Calculated properties

| formula | symmetry | functional | remark | result |
|---|---|---|---|---|
| MnFe5Co2 | Pmmm | r2SCAN | - | unit cell volume 93.78 Å³; number of formula units Z 1 |
| ytterbium mercury phosphide (YbHg2P2) | P-3m1 | PBEsol | - | unit cell volume 106.5 Å³; number of atoms in the cell 5 |
| nickel platinum indium antimonide (NiPt2InSb2) | P63/mmc | r2SCAN | - | unit cell volume 231.7 Å³; number of atoms in the cell 12 |
| vanadium tungsten oxide (VWO4) | C2/m | r2SCAN | - | unit cell volume 253.9 Å³; number of atoms in the cell 24 |
| aluminum tantalum oxide (AlTaO4) | Cmc21 | MACE-MPA-0 (machine-learned potential) | - | unit cell volume (24 atoms) 293.9 Å³; volume per atom 12.24 Å³ |
| sodium lithium sulfide (NaLiS) | P4/nmm | r2SCAN | - | unit cell volume 104.5 Å³; number of atoms in the cell 6 |
| Pd3Au2Ga2 intermetallic | C2/m | BEEF-vdW | - | unit cell volume (14 atoms) 238.7 Å³; volume per atom 17.05 Å³ |
| V2IrRh5 intermetallic | Amm2 | PBEsol | - | unit cell volume (16 atoms) 212.5 Å³; volume per atom 13.28 Å³ |
| SnGe7Si4 | P1 | PBEsol | doubtful: it relaxed to a cell whose proportions differ from the given one's by over 8% | unit cell volume (12 atoms) 271.6 Å³ |
| gold zinc chloride (Au2ZnCl4) | I-42m | SCAN+rVV10 | - | unit cell volume (14 atoms) 347.5 Å³; volume per atom 24.82 Å³ |
| BeZn4S3Se2 | R3m | vdW-DF2 | - | unit cell volume (hexagonal axes) 654.4 Å³; number of atoms in the cell 30; volume per atom 21.81 Å³ |
| NiCuAl2 intermetallic | P4/mmm | PBE | - | unit cell volume 50.77 Å³; number of formula units Z 1 |
| aluminum gallium arsenide (AlGaAs2) | P-4m2 | PET-OMat-S (machine-learned potential) | - | unit cell volume 284.1 Å³; number of formula units Z 3 |
| Sc2CuAgSn2S6 | Cm | r2SCAN | - | unit cell volume (Z = 2) 520.0 Å³ |
| barium beryllium silicide (Ba2BeSi3) | P-6m2 | r2SCAN | - | unit cell volume 148.4 Å³; number of atoms in the cell 6 |
| Y2VIr3 intermetallic | R-3m | PBEsol | - | unit cell volume (hexagonal axes) 312.1 Å³; number of formula units Z 3; volume per atom 17.34 Å³ |